Calculated properties

Calculations on Pd7In in Fm-3m, #225 with r2SCAN yield a conventional cell volume (Z = 4) of 493.2 Å³.
With PBEsol, we obtain for In5PAs4 in R3m, #160 a conventional cell volume (hexagonal axes) of 830.2 Å³ and a number of formula units Z of 3.
With PBE, we obtain for FeNi2 in I4/mmm, #139 a conventional cell volume of 66.92 Å³ and a number of formula units Z of 2.
Calculations on ErNi2P2 in I4/mmm, #139 with r2SCAN yield a conventional cell volume of 136.5 Å³, a number of atoms in the cell of 10 and a volume per atom of 13.65 Å³.
With PBEsol, we obtain for K4TeSe in P4/mmm, #123 a conventional cell volume of 242.8 Å³ and a number of formula units Z of 1.
Calculations on NaSrTa2O6 in Cmmm with PET-OMAD-S (machine-learned potential) yield a conventional cell volume of 251.8 Å³ and a number of formula units Z of 2.
Calculations on K4UO5 in P-1, #2 with r2SCAN yield a conventional cell volume (Z = 2) of 359.0 Å³ and a volume per atom of 17.95 Å³.
With PBEsol, we obtain for Mg4PdAg2 in R-3m, #166 a conventional cell volume (hexagonal axes, Z = 3) of 394.9 Å³.
Calculations on AuCuAl2Se4 in I-4, #82 with SevenNet-l3i5 (machine-learned potential) yield a conventional cell volume of 376.9 Å³, a number of atoms in the cell of 16 and a volume per atom of 23.56 Å³.
Calculations on C16H16N2O in P21, #4 with r2SCAN+rVV10 yield a conventional cell volume (70 atoms) of 644.7 Å³ and a volume per atom of 9.210 Å³.
Calculations on TiTcPtAl in F-43m, #216 with PET-OMat-S (machine-learned potential) yield a conventional cell volume (Z = 4) of 234.0 Å³ and a volume per atom of 14.62 Å³.
Calculations on BaNiTl4 in Pmma with PBE yield a conventional cell volume (12 atoms) of 338.5 Å³.
With r2SCAN, we obtain for W4TcSiB2 in I4/mcm, #140 a conventional cell volume of 396.5 Å³, a number of formula units Z of 4 and a volume per atom of 12.39 Å³.
Calculations on Si2Ge3C in Imm2, #44 with HSE06 yield a conventional cell volume of 213.9 Å³ and a number of atoms in the cell of 12.
Calculations on AgCuIn2S4 in I-4, #82 with MACE-MPA-0 (machine-learned potential) yield a conventional cell volume of 377.1 Å³ and a number of atoms in the cell of 16.
Calculations on Pb3S in P4/nmm with r2SCAN+rVV10 yield a conventional cell volume (48 atoms) of 1370 Å³ and a volume per atom of 28.55 Å³.